Simulation summary

compound & space group & functional & remark & result \\
\hline
HfTa2O4 & I41/amd & HSE06 & - & volume of the unit cell 306.6 Å³; number of atoms in the cell 28 \\
cubic K$_2$AgAlCl$_6$ & Fm-3m, cubic & LDA & - & volume of the unit cell 926.7 Å³; number of formula units Z 4 \\
tetragonal MgAg$_2$SiS$_4$ & I-4, tetragonal & SevenNet-0 (machine-learned potential) & - & volume of the unit cell 356.3 Å³; number of atoms in the cell 16 \\
monoclinic CuZnW$_2$O$_8$ & P2, monoclinic & PET-OMAD-S (machine-learned potential) & - & volume of the unit cell (12 atoms) 130.0 Å³ \\
rhombohedral VSiCSn & R3m, rhombohedral & rev-vdW-DF2 & - & volume of the unit cell (hexagonal axes, Z = 6) 391.7 Å³; volume per atom 16.32 Å³ \\
tetragonal Ag$_8$Fe & I4/mmm, tetragonal & HSE12 & not the ground state; doubtful & volume of the unit cell (Z = 2) 315.7 Å³; volume per atom 17.54 Å³ \\
monoclinic SnI$_2$Cl$_2$ & C2/c, monoclinic & r²SCAN+rVV10 & - & volume of the unit cell (Z = 4) 761.6 Å³ \\
cubic AuIn & Pm-3m, cubic & PET-OMat-S (machine-learned potential) & - & volume of the unit cell 43.12 Å³; number of formula units Z 1; volume per atom 21.56 Å³ \\
NaAuCd4As2 & R-3m & r²SCAN & - & volume of the unit cell (hexagonal axes) 583.2 Å³; number of formula units Z 3; volume per atom 24.30 Å³ \\
rock-salt ThN & Fm-3m & PBEsol & - & volume of the unit cell (8 atoms) 134.6 Å³ \\
hexagonal ZrS & P6$_3$/mmc, hexagonal & PBEsol & - & volume of the unit cell 68.49 Å³; number of formula units Z 2 \\
triclinic Bi$_2$Mg$_{16}$Cd$_7$Te$_{23}$ & P1, triclinic & HSEsol & - & volume of the unit cell (Z = 1) 1625 Å³ \\